{"formula": "Ba6Cu2AuBi3", "sg": "Immm", "xc": "HSE", "cell volume [Å³]": 877.1, "number of atoms in the cell": 24}
{"formula": "cadmium mercury zinc telluride Cd2HgZnTe4", "sg": "Amm2, No. 38", "xc": "r²SCAN", "unit cell volume (16 atoms) [Å³]": 537.1}